Calculated properties

We ran r2SCAN with HSE06 band edges on P on Si's site in diamond cubic Si [Fd-3m] (in the growth that favours it most) (remark: further charges may be stable) and found that its defect formation energy at the valence band maximum (q = +1) is -0.31 eV and its defect formation energy at the valence band maximum (q = 0) is 0.81 eV.
We ran r2SCAN+rVV10 with HSE06 band edges on a B<sub>Ge</sub> center in AlSr<sub>2</sub>GeP [No. 11] (at the allowed chemical potentials that minimize its formation energy) and found that its defect formation energy at the valence band maximum (q = +1) is 2.87 eV, its defect formation energy at the valence band maximum (q = 0) is 2.65 eV and its defect formation energy at the valence band maximum (q = -1) is 3.03 eV.
We ran r2SCAN with HSE06 band edges on interstitial H in Ge(TeO3)2 [P21/c] (in the growth that favours it most) and found that its defect formation energy at the valence band maximum (q = +1) is -1.88 eV, its defect formation energy at the valence band maximum (q = 0) is 1.73 eV and its defect formation energy at the valence band maximum (q = -1) is 5.65 eV.
We ran r2SCAN with HSE06 band edges on a Ho<sub>Sr</sub> center in Mg<sub>2</sub>SrS<sub>3</sub> [No. 164] (at the allowed chemical potentials that minimize its formation energy) (remark: further charges may be stable) and found that its defect formation energy at the valence band maximum (q = +1) is -2.80 eV, its defect formation energy at the valence band maximum (q = 0) is 0.25 eV and its defect formation energy at the valence band maximum (q = -1) is 4.19 eV.
We ran r2SCAN with HSE06 band edges on a V<sub>Si</sub> center in Ga<sub>2</sub>ZnSiAs<sub>4</sub> [No. 121] (at the allowed chemical potentials that minimize its formation energy) and found that its defect formation energy at the valence band maximum (q = +2) is 1.54 eV, its defect formation energy at the valence band maximum (q = +1) is 2.06 eV, its defect formation energy at the valence band maximum (q = 0) is 2.27 eV, its defect formation energy at the valence band maximum (q = -1) is 3.66 eV, its defect formation energy at the valence band maximum (q = -2) is 4.33 eV and its defect formation energy at the valence band maximum (q = -3) is 5.45 eV.
When a V<sub>O</sub> center in TeSO<sub>4</sub> [No. 46] (growth environment most conducive to this defect, lattice site 8c (0.07, 0.64, 0.5)) is calculated with r2SCAN with HSE06 band edges (remark: By its imaginary polar vibration the perfect crystal would distort at 0 K, and these numbers are for the undistorted form), the defect formation energy at the valence band maximum (q = +2) is -2.52 eV, the defect formation energy at the valence band maximum (q = +1) is -0.90 eV, the defect formation energy at the valence band maximum (q = 0) is 1.01 eV, the defect formation energy at the valence band maximum (q = -1) is 3.75 eV and the defect formation energy at the valence band maximum (q = -2) is 6.58 eV.
When a F<sub>O</sub> center in ilmenite-type SnCaO<sub>3</sub> (at the allowed chemical potentials that minimize its formation energy) is calculated with r2SCAN with HSE06 band edges (remark: further charges may be stable), the defect formation energy at the valence band maximum (q = +1) is -2.37 eV and the defect formation energy at the valence band maximum (q = -1) is 6.56 eV.
We ran r2SCAN with HSE06 band edges on a Ni<sub>Al</sub> center in AlAgSeS [No. 9] (at the allowed chemical potentials that minimize its formation energy) (remark: further charges may be stable) and found that its defect formation energy at the valence band maximum (q = 0) is 1.00 eV, its defect formation energy at the valence band maximum (q = -1) is 2.16 eV and its defect formation energy at the valence band maximum (q = -2) is 4.93 eV.
When a P<sub>Si</sub> center in orthorhombic Ca<sub>2</sub>Si (at the allowed chemical potentials that minimize its formation energy) is calculated with r2SCAN with HSE06 band edges (remark: further charges may be stable), the defect formation energy at the valence band maximum (q = +1) is -0.30 eV and the defect formation energy at the valence band maximum (q = 0) is 0.40 eV.
We ran r2SCAN with HSE06 band edges on an Er<sub>Cd</sub> center in zinc-blende CdS (at the allowed chemical potentials that minimize its formation energy) (remark: further charges may be stable) and found that its defect formation energy at the valence band maximum (q = +1) is -0.93 eV and its defect formation energy at the valence band maximum (q = 0) is 1.15 eV.
We ran r2SCAN+rVV10 with HSE06 band edges on Mn on Ga's site in GaAl4Sb5 [Imm2] (in the growth that favours it most) (remark: further charges may be stable) and found that its defect formation energy at the valence band maximum (q = -1) is 1.22 eV and its defect formation energy at the valence band maximum (q = -2) is 3.36 eV.
We ran r2SCAN+rVV10 with HSE06 band edges on a Se<sub>i</sub> center in ThCuTlSe<sub>3</sub> [No. 63] (at the allowed chemical potentials that minimize its formation energy) (remark: further charges may be stable) and found that its defect formation energy at the valence band maximum (q = 0) is 1.03 eV, its defect formation energy at the valence band maximum (q = -1) is 3.17 eV and its defect formation energy at the valence band maximum (q = -2) is 4.76 eV.
We ran r2SCAN with HSE06 band edges on a V<sub>Ga</sub> center in Ir<sub>2</sub>GaBiS<sub>6</sub> [No. 11] (at the allowed chemical potentials that minimize its formation energy) (remark: further charges may be stable) and found that its defect formation energy at the valence band maximum (q = +1) is 2.47 eV, its defect formation energy at the valence band maximum (q = -1) is 2.03 eV, its defect formation energy at the valence band maximum (q = -2) is 2.88 eV and its defect formation energy at the valence band maximum (q = -3) is 4.09 eV.
We ran r2SCAN with HSE06 band edges on a Co<sub>Sr</sub> center in Sr<sub>2</sub>CN<sub>2</sub>Cl<sub>2</sub> [No. 12] (at the allowed chemical potentials that minimize its formation energy) (remark: further charges may be stable) and found that its defect formation energy at the valence band maximum (q = +3) is 3.63 eV, its defect formation energy at the valence band maximum (q = +2) is 3.29 eV, its defect formation energy at the valence band maximum (q = +1) is 2.74 eV, its defect formation energy at the valence band maximum (q = 0) is 3.48 eV, its defect formation energy at the valence band maximum (q = -1) is 6.71 eV and its defect formation energy at the valence band maximum (q = -2) is 11.78 eV.
We ran r2SCAN with HSE06 band edges on Tm on Y's site in YScO3 [Pnma] (in the growth that favours it most) (remark: further charges may be stable) and found that its defect formation energy at the valence band maximum (q = 0) is 0.20 eV.
When a V<sub>O</sub> center in Hg<sub>2</sub>SrO<sub>2</sub>Cl<sub>2</sub> [No. 14] (Wyckoff position 4e at (0.15, 0.68, 0.73), chemical potentials fixed by the host's decomposition products) is calculated with r2SCAN with HSE06 band edges (remark: further charges may be stable), the defect formation energy at the valence band maximum (q = +2) is -1.95 eV, the defect formation energy at the valence band maximum (q = +1) is -0.16 eV and the defect formation energy at the valence band maximum (q = 0) is 0.70 eV.